DFT results

Formula & Symmetry & Method & Result \\
\hline
AuGaSe$_{2}$ & P4$_{2}$/m, no. 84 & PET-OMat-S (machine-learned potential) & unit cell volume 276.9 Å³; number of formula units Z 2; volume per atom 34.61 Å³ \\
Cd$_{2}$MnO$_{3}$ & P$\bar{3}$m1, no. 164 & DFT-r2SCAN & cell volume V 74.44 Å³; number of atoms in the cell 6; volume per atom 12.41 Å³ \\